r²SCAN+rVV10 predicts that Zr2PtS2Se4 in P3m1, no. 156 has a conventional cell volume (9 atoms) of 208.4 Å³. optB88-vdW gives NbReS2Se2 in P3m1, no. 156 a conventional cell volume (Z = 1) of 122.0 Å³. DFT-LDA gives In2AlGaAs2Sb2 in Pm a conventional cell volume of 221.8 Å³, a number of formula units Z of 1 and a volume per atom of 27.72 Å³. r2SCAN meta-GGA gives SmHg3 in Pm-3m, no. 221 a conventional cell volume of 98.68 Å³ and a number of formula units Z of 1.